First-principles data

Sr2CuAu3Zn4 (P-4m2) was studied in DFT (r2SCAN), where its unscreened plasma energy of free electrons equals 5.41 eV, its least unscreened plasma energy over polarisations equals 4.30 eV, its lowest plasmon equals 8.78 eV, its plasmonic quality −ε1/ε2 at 633 nm equals 1.0, its sunlight absorbed by an opaque piece equals 27 % and its daylight through a 10 nm film equals 29 %.
Hf2SnC MAX phase was studied in DFT (r2SCAN), where its unscreened plasma energy of free electrons equals 5.27 eV, its least unscreened plasma energy over polarisations equals 3.88 eV, its lowest plasmon equals 18.11 eV, its sunlight absorbed by an opaque piece equals 46 %, its daylight through a 10 nm film equals 28 % and its width of hyperbolic range equals 0.00 eV.
Mg3Ag4Al2 (C2/m) was studied in DFT (r2SCAN), where its unscreened plasma energy of free electrons equals 6.15 eV, its least unscreened plasma energy over polarisations equals 5.87 eV, its lowest plasmon equals 10.00 eV, its plasmonic quality −ε1/ε2 at 633 nm equals 0.36, its sunlight absorbed by an opaque piece equals 29 % and its daylight through a 10 nm film equals 15 %.
Sr2Mg3In4 (Cmce) was studied in DFT (r2SCAN), where its unscreened plasma energy of free electrons equals 3.69 eV, its least unscreened plasma energy over polarisations equals 2.74 eV, its lowest plasmon equals 10.85 eV, its plasmonic quality −ε1/ε2 at 633 nm equals 0.78, its sunlight absorbed by an opaque piece equals 30 % and its daylight through a 10 nm film equals 27 %.
Mg3Rh2Cu (Cmmm) was studied in DFT (r2SCAN), where its unscreened plasma energy of free electrons equals 4.93 eV, its least unscreened plasma energy over polarisations equals 3.99 eV, its lowest plasmon equals 14.87 eV, its plasmonic quality −ε1/ε2 at 633 nm equals 0.49, its sunlight absorbed by an opaque piece equals 36 % and its daylight through a 10 nm film equals 28 %.
BiFeSbO6 (P312) was studied in r2SCAN+U, where its unscreened plasma energy of free electrons equals 1.93 eV, its least unscreened plasma energy over polarisations equals 1.79 eV, its lowest plasmon equals 17.56 eV, its sunlight absorbed by an opaque piece equals 78 %, its daylight through a 10 nm film equals 78 % and its width of hyperbolic range equals 0.00 eV.
Within DFT (r2SCAN), Sc2RhGa (Fm-3m) is found to have a unscreened plasma energy of free electrons of 5.29 eV, a lowest plasmon of 13.53 eV, a sunlight absorbed by an opaque piece of 44 %, a daylight through a 10 nm film of 54 % and a mean interband ε2 from 800 to 2500 nm of 27.
CeCr2Al20 (Fd-3m) was studied in DFT (r2SCAN), where its unscreened plasma energy of free electrons equals 2.73 eV, its lowest plasmon equals 16.33 eV, its plasmonic quality −ε1/ε2 at 633 nm equals 0.50, its sunlight absorbed by an opaque piece equals 28 %, its daylight through a 10 nm film equals 15 % and its mean interband ε2 from 800 to 2500 nm equals 87.
Within r2SCAN+rVV10, La8SnBi4Te3 (R-3m) is found to have a unscreened plasma energy of free electrons of 2.82 eV, a lowest plasmon of 11.19 eV, a sunlight absorbed by an opaque piece of 65 %, a daylight through a 10 nm film of 41 %, a width of hyperbolic range of 0.00 eV and a mean interband ε2 from 800 to 2500 nm of 5.5.
NbFe2Ni (P4/mmm) was studied in DFT (r2SCAN), where its unscreened plasma energy of free electrons equals 4.30 eV, its least unscreened plasma energy over polarisations equals 4.22 eV, its lowest plasmon equals 15.61 eV, its sunlight absorbed by an opaque piece equals 40 %, its daylight through a 10 nm film equals 10 % and its width of hyperbolic range equals 0.00 eV.
LaIrPdGa2 (P4/nmm) was studied in DFT (r2SCAN), where its unscreened plasma energy of free electrons equals 4.24 eV, its least unscreened plasma energy over polarisations equals 2.43 eV, its lowest plasmon equals 13.23 eV, its plasmonic quality −ε1/ε2 at 633 nm equals 0.23, its sunlight absorbed by an opaque piece equals 39 % and its daylight through a 10 nm film equals 31 %.
La3Ru2Ga9 (Immm) was studied in DFT (r2SCAN), where its unscreened plasma energy of free electrons equals 1.93 eV, its least unscreened plasma energy over polarisations equals 1.68 eV, its lowest plasmon equals 14.12 eV, its sunlight absorbed by an opaque piece equals 43 %, its daylight through a 10 nm film equals 17 % and its width of hyperbolic range equals 0.00 eV.
PrSn3 (Pm-3m) was studied in DFT (r2SCAN), where its unscreened plasma energy of free electrons equals 7.30 eV, its lowest plasmon equals 13.68 eV, its plasmonic quality −ε1/ε2 at 633 nm equals 0.85, its sunlight absorbed by an opaque piece equals 24 %, its daylight through a 10 nm film equals 17 % and its mean interband ε2 from 800 to 2500 nm equals 44.
Within DFT (r2SCAN), CaPd2Zn9 (P6/mmm) is found to have a unscreened plasma energy of free electrons of 5.40 eV, a least unscreened plasma energy over polarisations of 5.30 eV, a lowest plasmon of 11.79 eV, a plasmonic quality −ε1/ε2 at 633 nm of 0.83, a sunlight absorbed by an opaque piece of 29 % and a daylight through a 10 nm film of 25 %.
Mn3Fe (P4/mmm) was studied in DFT (r2SCAN), where its unscreened plasma energy of free electrons equals 3.33 eV, its least unscreened plasma energy over polarisations equals 3.07 eV, its lowest plasmon equals 12.50 eV, its plasmonic quality −ε1/ε2 at 633 nm equals 0.09, its sunlight absorbed by an opaque piece equals 41 % and its daylight through a 10 nm film equals 16 %.
Within DFT (r2SCAN), La2MgSn9 (P4/mmm) is found to have a unscreened plasma energy of free electrons of 5.47 eV, a lowest plasmon of 13.32 eV, a plasmonic quality −ε1/ε2 at 633 nm of 1.1, a sunlight absorbed by an opaque piece of 21 %, a daylight through a 10 nm film of 18 % and a width of hyperbolic range of 0.00 eV.
La4In (I4/m) was studied in DFT (r2SCAN), where its unscreened plasma energy of free electrons equals 3.27 eV, its least unscreened plasma energy over polarisations equals 2.93 eV, its lowest plasmon equals 10.25 eV, its plasmonic quality −ε1/ε2 at 633 nm equals 0.52, its sunlight absorbed by an opaque piece equals 31 % and its daylight through a 10 nm film equals 18 %.
HfIrPdIn (F-43m) was studied in DFT (r2SCAN), where its unscreened plasma energy of free electrons equals 4.94 eV, its lowest plasmon equals 14.05 eV, its sunlight absorbed by an opaque piece equals 45 %, its daylight through a 10 nm film equals 36 % and its mean interband ε2 from 800 to 2500 nm equals 35.
Hf2CuAs (P21/m) was studied in DFT (r2SCAN), where its unscreened plasma energy of free electrons equals 3.97 eV, its least unscreened plasma energy over polarisations equals 2.61 eV, its lowest plasmon equals 18.24 eV, its sunlight absorbed by an opaque piece equals 51 %, its daylight through a 10 nm film equals 33 % and its width of hyperbolic range equals 0.00 eV.
Hf3ZrC2Sb2 (P3m1) was studied in DFT (r2SCAN), where its unscreened plasma energy of free electrons equals 4.98 eV, its least unscreened plasma energy over polarisations equals 3.79 eV, its lowest plasmon equals 18.76 eV, its plasmonic quality −ε1/ε2 at 633 nm equals 0.24, its sunlight absorbed by an opaque piece equals 43 % and its daylight through a 10 nm film equals 32 %.
ScHfCu2 (Fm-3m) was studied in DFT (r2SCAN), where its unscreened plasma energy of free electrons equals 4.51 eV, its lowest plasmon equals 13.50 eV, its plasmonic quality −ε1/ε2 at 633 nm equals 0.11, its sunlight absorbed by an opaque piece equals 45 %, its daylight through a 10 nm film equals 40 % and its mean interband ε2 from 800 to 2500 nm equals 28.
Pd3AgHg2 (Cmmm) was studied in DFT (r2SCAN), where its unscreened plasma energy of free electrons equals 6.15 eV, its least unscreened plasma energy over polarisations equals 5.46 eV, its plasmonic quality −ε1/ε2 at 633 nm equals 0.37, its sunlight absorbed by an opaque piece equals 36 %, its daylight through a 10 nm film equals 30 % and its width of hyperbolic range equals 0.00 eV.
Within r2SCAN+U, TmFe2O4 (C2/m) is found to have a unscreened plasma energy of free electrons of 1.83 eV, a least unscreened plasma energy over polarisations of 0.03 eV, a lowest plasmon of 1.36 eV, an interband onset of 1.54 eV, a width of clear window above plasmon of 0.18 eV and a sunlight absorbed by an opaque piece of 81 %.
Hf8C4N3 (C2/m) was studied in DFT (r2SCAN), where its unscreened plasma energy of free electrons equals 3.77 eV, its least unscreened plasma energy over polarisations equals 3.60 eV, its lowest plasmon equals 21.24 eV, its sunlight absorbed by an opaque piece equals 48 %, its daylight through a 10 nm film equals 34 % and its width of hyperbolic range equals 0.00 eV.
Within DFT (r2SCAN), Hf2Pd2Ga3 (C2/m) is found to have a unscreened plasma energy of free electrons of 3.48 eV, a least unscreened plasma energy over polarisations of 2.68 eV, a lowest plasmon of 14.98 eV, a sunlight absorbed by an opaque piece of 43 %, a daylight through a 10 nm film of 18 % and a width of hyperbolic range of 0.00 eV.
Within DFT (r2SCAN), La2Pt4CuSn3 (P-4m2) is found to have a unscreened plasma energy of free electrons of 4.02 eV, a least unscreened plasma energy over polarisations of 2.61 eV, a lowest plasmon of 12.40 eV, a sunlight absorbed by an opaque piece of 44 %, a daylight through a 10 nm film of 31 % and a width of hyperbolic range of 0.00 eV.
filled skutterudite LaCo4P12 was studied in DFT (r2SCAN), where its unscreened plasma energy of free electrons equals 2.51 eV, its sunlight absorbed by an opaque piece equals 54 %, its daylight through a 10 nm film equals 27 % and its mean interband ε2 from 800 to 2500 nm equals 22.
Within DFT (r2SCAN), W3B (Cmcm) is found to have a unscreened plasma energy of free electrons of 4.28 eV, a least unscreened plasma energy over polarisations of 3.81 eV, a sunlight absorbed by an opaque piece of 40 %, a daylight through a 10 nm film of 17 %, a width of hyperbolic range of 0.00 eV and a mean interband ε2 from 800 to 2500 nm of 47.
Within DFT (r2SCAN), Fe2PtCu (I4/mmm) is found to have a unscreened plasma energy of free electrons of 6.52 eV, a least unscreened plasma energy over polarisations of 6.45 eV, a plasmonic quality −ε1/ε2 at 633 nm of 0.43, a sunlight absorbed by an opaque piece of 33 %, a daylight through a 10 nm film of 25 % and a width of hyperbolic range of 0.00 eV.
Sc6Ge2AsS3 (C2/m) was studied in DFT (r2SCAN), where its unscreened plasma energy of free electrons equals 3.44 eV, its least unscreened plasma energy over polarisations equals 3.33 eV, its lowest plasmon equals 17.91 eV, its sunlight absorbed by an opaque piece equals 58 %, its daylight through a 10 nm film equals 35 % and its width of hyperbolic range equals 0.00 eV.
Within r2SCAN+rVV10, SrAg2Sb2 (P4/nmm) is found to have a unscreened plasma energy of free electrons of 4.39 eV, a least unscreened plasma energy over polarisations of 1.48 eV, a lowest plasmon of 1.79 eV, a width of clear window above plasmon of 0.00 eV and a sunlight absorbed by an opaque piece of 49 %.
Sn2TaNbTe4 (P-6m2) was studied in r2SCAN+rVV10, where its unscreened plasma energy of free electrons equals 3.43 eV, its least unscreened plasma energy over polarisations equals 1.65 eV, its lowest plasmon equals 17.51 eV, its sunlight absorbed by an opaque piece equals 53 %, its daylight through a 10 nm film equals 33 % and its width of hyperbolic range equals 0.05 eV.